First-principles data

| formula | symmetry | case | theory | remark | result | experiment |
|---|---|---|---|---|---|---|
| strontium nickel germanide (SrNi6Ge4) | No. 187 | - | r²SCAN | - | shortest Ni–Ge distance 2.39 angstrom; shortest Sr–Ge distance 3.00 angstrom | - |
| zinc manganese telluride (ZnMnTe2) | No. 115 | - | r²SCAN | - | mean local plus induced spin moment per Mn atom 4.86 μ_B | - |
| SrCu2SiSe4 | No. 121 | - | PBEsol | - | lowest q = 0 optical phonon frequency ν_opt (minus sign if imaginary) 30.70 1/cm | - |
| cesium scandium zirconium sulfide (Cs3Sc3ZrS8) | No. 166 | - | r2SCAN+rVV10 shifted to the HSE06 gap | - | ordinary refractive index at 589 nm 2.57; RI at 589 nm (along c) 2.35 | - |
| calcium nickel arsenide (CaNi2As2) | No. 139 | - | SCAN | doubtful: it includes the strain energy of another functional's geometry | formation enthalpy -0.7 eV/atom | - |
| magnesium cyanamide | No. 194 | - | r²SCAN | - | E_above_hull 0.0 meV/atom; cohesive energy 5.48 eV/atom; theoretical density 2.46 g/cc | - |
| praseodymium dihydride | No. 225 | - | revPBE+D3 | - | formation enthalpy -0.6 eV/atom | formation enthalpy -200 kJ/mol, or -0.691 eV/atom (single crystal, 298 K) |
| Si64O | R-3m | - | r²SCAN | - | formation enthalpy 0.0 eV/atom | - |
| CuAl(11-2)/SrZn2As2(10-11) stack | - | - | r2SCAN+rVV10 | this method failed a lab check: work of separation | interface separation energy 1.28 J m-2 | - |
| phosphorus heptabromide | No. 62 | - | r2SCAN+rVV10 | - | one-dimensional r.m.s. amplitude of vibration of phosphorus atoms at 298 K 0.193 angstrom; one-dimensional r.m.s. amplitude of vibration of bromine atoms at 298 K 0.220 angstrom | - |
| RuRh4Pt5 intermetallic | No. 123 | - | r²SCAN | - | number of 4d electrons per ruthenium atom in filled states 7.2; DOS-weighted average of E − E_F over occupied Ru 4d states -3.06 eV; number of 4d electrons per rhodium atom in filled states 8.2; DOS-weighted average of E − E_F over occupied Rh 4d states -2.77 eV; number of 5d electrons per platinum atom in filled states 8.8; DOS-weighted average of E − E_F over occupied Pt 5d states -3.96 eV | - |
| C12H8ClNO5S | No. 2 | - | r2SCAN+rVV10 | - | number of 2p electrons per carbon atom in filled states 2.8; normalized first moment of the occupied C 2p projected density of states about the VBM -4.62 eV; number of 1s electrons per hydrogen atom in filled states 0.7; normalized first moment of the occupied H 1s projected density of states about the VBM -5.57 eV; number of 2p electrons per oxygen atom in filled states 4.5; normalized first moment of the occupied O 2p projected density of states about the VBM -3.83 eV | - |
| Ba4Zr3O10 | I4/mmm | K on Ba's site, site 4e at 0 0 0.3 | DD-RSH-CAM | - | (+1/0) thermodynamic transition level above the valence band edge 1.40 eV; (+1/0) thermodynamic transition level below the conduction band edge 4.50 eV; (0/-1) thermodynamic transition level above the valence band edge 1.61 eV; (0/-1) thermodynamic transition level below the conduction band edge 4.29 eV | - |
| Sc2TiIn intermetallic | No. 63 | - | r²SCAN | - | Drude plasma energy ħΩ_p 1.61 eV; root mean square (RMS) electron velocity on the Fermi surface 1.96 ×10⁵ m/s; ρ_0 × λ 38.9 ×10⁻¹⁶ Ω m²; lowest Drude plasma frequency 1.40 eV; highest plasma frequency ω_p in any direction 1.77 eV; ρλ along the most favorable axis 31.8 ×10⁻¹⁶ Ω m² | - |
| zirconium palladium telluride (Zr6PdTe2) | No. 157 | neutral Zr monovacancy (11-fold site), 27-atom supercell | PBEsol | - | density of states within about 0.4 eV of the Fermi energy 0.786 states/eV per atom | - |
| Sr2PdAl6 intermetallic | No. 164 | - | r²SCAN | - | Drude plasma energy ħΩ_p 4.16 eV; root mean square (RMS) electron velocity on the Fermi surface 5.76 ×10⁵ m/s; ρ_0 × λ 17.4 ×10⁻¹⁶ Ω m²; lowest Drude plasma frequency 4.05 eV; highest plasma frequency ω_p in any direction 4.36 eV; ρλ along the most favorable axis 15.8 ×10⁻¹⁶ Ω m² | - |
| HfIrCuSn intermetallic | No. 216 | - | HSE06 | - | computed minimum direct band gap 1.43 eV; computed band gap including spin-orbit coupling 0.69 eV; computed E_g^dir (with SOC) 1.42 eV | - |
| BeZnGe2As4 | I-42m | - | r²SCAN | - | r2SCAN E_g w/o SOC 0.09 eV | - |
| Al2GeTe2 | P-3m1 | - | QSGW with the vertex | - | E_g (QSGW with vertex corrections) 1.72 eV; smallest direct gap in vertex-corrected quasiparticle self-consistent GW 1.72 eV | - |
| P21/m HfS3(001) on P-4m2 InGaSb2(112) [zincblende (110)] | - | - | r2SCAN+rVV10 with HSE06 band edges | - | valence-band offset (film minus the substrate) -2.00 eV; conduction-band offset (film minus the substrate) -0.18 eV | - |
| MgHg3Se4 | P-43m | Ce on Hg's site | r2SCAN+rVV10 with HSE06 band edges | further charges may be stable | N_unpaired (q = +1) 1 | - |
| tantalum disilicide | No. 151 | Nb incorporated on the Si sublattice, site fraction 1/18 | r2SCAN+D3(BJ) | - | substitution energy 2.1 eV | - |
| LiBaTe2 | P4/nmm | - | r2SCAN+rVV10 | - | wavelength of the dip in R(λ) 530 nm; R at the reflectance dip 10 % | - |
| ordered Mg0.5Cd0.5Ag | No. 123 | - | LAK | - | formation enthalpy -0.1 eV/atom | - |
| strontium bismuth bromide (Sr2BiBr) | No. 166 | - | r2SCAN+rVV10 shifted to the HSE06 gap | - | n(0) 2.60; clamped-ion dielectric permittivity ε(∞) 6.74; refractive index n (λ = 589 nm) 3.12; double refraction at long wavelengths 0.042; birefringence value (Δn) at λ = 589 nm 0.320; direct absorption onset at α = 1 μm⁻¹ 1.20 eV | - |
| ZnInPS | No. 160 | - | LDA | - | electron effective mass m* 0.08 m_e | - |
| ThCoSi3 | I4mm | - | r²SCAN | - | interband contribution to ε_2 at 0.5 eV 34; interband contribution to ε_2 at 0.75 eV 42; interband contribution to ε_2 at 1 eV 25; interband contribution to ε_2 at 1.25 eV 26; interband contribution to ε_2 at 1.5 eV 26; interband contribution to ε_2 at 2 eV 27 | - |
| body-centered cubic W(110)/ZnSnSb2(110) stack | - | - | r2SCAN+rVV10 | - | d_min (film–substrate) 2.63 angstrom; interface dipole 0.61 eV | - |
| Ag6SeSF2 | No. 1 | n-type conduction | r2SCAN + SOC | The undoped crystal's own electrons and holes change the coefficient by 10 μV/K or more up to 10¹⁸ per cm³ at 900 K, and the second set's often at heavier doping and lower temperature too. Those values hang on the gap, and on giving electrons and holes the same relaxation time. r2SCAN usually makes a gap too narrow. HSE06 gives these bands a gap of 1.28 eV | Seebeck coefficient at 300 K and a carrier concentration of 1e+18 cm⁻³ -388 uV/K; Seebeck coefficient at 300 K and a carrier concentration of 1e+19 cm⁻³ -199 uV/K; Seebeck coefficient at 300 K and a carrier concentration of 1e+20 cm⁻³ -64 uV/K | - |
| Cs3CrO4 | C2 | - | HSE06 | - | largest absolute integrated magnetization in any Cr atomic sphere 0.78 μ_B | - |
| Pt2Cu3Ga8 intermetallic | No. 65 | - | r²SCAN | - | volume-specific absorption cross-section σ_abs/V of a small sphere in H₂O (400–700 nm) 13 μm²/μm³; volume-specific absorption cross-section σ_abs/V of a small sphere in H₂O (700–1350 nm) 3.9 μm²/μm³ | - |
| MnOSe | Pnma | at 300 K | r2SCAN+rVV10 | - | median v_g (heat carriers, lowest-κ direction) 1.4 km s⁻¹; median phonon lifetime (heat-carrying modes, minimum-κ direction) 77 ps | - |